Calculations on Fe7GaAl4 [P4/mmm] with DFT (r2SCAN) yield a total spin moment of 7.14 μB/formula unit. With DFT (r2SCAN), we obtain for Sc2Ni6B [Fm-3m] (remark: the magnetic order is undecided) a total magnetic moment of 0.84 μB/formula unit. With DFT (r2SCAN), we obtain for SrCuSeF [P4/nmm] a total magnetic moment of 0.00 μB per formula unit. With DFT (LDA), we obtain for Fe2PdNi [I4/mmm] a total spin moment of 6.27 μB/formula unit. Calculations on Ni10Co5O16 [C2] with r²SCAN+U yield a magnetic moment per formula unit of 3.00 μB. Calculations on HfTi2Ta2Sb [P4/mmm] with DFT (r2SCAN) yield a magnetic moment of 0.00 μB per formula unit. With DFT (r2SCAN), we obtain for SrZnIn [P6_3/mmc] a magnetic moment of 0.00 μB/formula unit. With DFT-PBEsol, we obtain for RuCo2Ag [P3m1] (remark: another spin order may be lower) a net moment per formula unit of 2.93 μB. Calculations on Sc2VMoC4 [R-3m] with DFT (r2SCAN) yield a total magnetic moment per formula unit of 0.00 μB. Calculations on Sc4Ni2RuGa [R-3m] with DFT (r2SCAN) yield a total spin moment of 0.70 μB/formula unit. Calculations on Mn2AlIn [P4/mmm] with HISS (remark: another spin order may be lower) yield a magnetic moment of 8.59 μB per formula unit. Calculations on Sr2Zn2TiN4 [Ccce] with DFT (r2SCAN) yield a net magnetic moment of 0.00 μB/formula unit. With LAK, we obtain for Cr2GeC MAX phase [P6_3/mmc] (remark: in its own antiferromagnetic order) a net moment per formula unit of 0.00 μB. With DFT (r2SCAN), we obtain for Fe2Co4AlGe [Amm2] a total spin moment of 11.00 μB/formula unit. With hybrid DFT (HSE06), we obtain for FeInF6 [R-3m] (remark: not the ground state) a total magnetic moment of 5.00 μB/formula unit. Calculations on cubic perovskite TlMnCl3 [Pm-3m] with MS2 (remark: in its own antiferromagnetic order) yield a magnetic moment of 0.00 μB per formula unit. Calculations on CeRhAs [Pnma] with r²SCAN+D4 (remark: in its own antiferromagnetic order) yield a total magnetic moment per formula unit of 0.00 μB. With DFT-PBEsol, we obtain for TiVB2 [Amm2] a magnetic moment of 0.00 μB per formula unit. With r²SCAN+rVV10, we obtain for UNi2Ge2 [I4/mmm] a total magnetic moment per formula unit of 0.00 μB. Calculations on Ag2HgI4 [I-4] with r²SCAN+rVV10 yield a total magnetic moment of 0.00 μB per formula unit. Calculations on SnWO4 [I4_1/a] with hybrid DFT (HSE06) yield a total magnetic moment of 0.00 μB/formula unit. With r²SCAN+SOC, we obtain for Mn2RhGe [P4/mmm] (remark: other calculations of this phase find no net moment) a total magnetic moment per formula unit of 7.62 Bohr magnetons. With r²SCAN+D4, we obtain for Hg2OI [P2/m] a magnetic moment of 0.00 μB/formula unit. With DFT-PBE, we obtain for LiSrGdTe3 [Cmcm] a total spin moment of 0.00 μB per formula unit.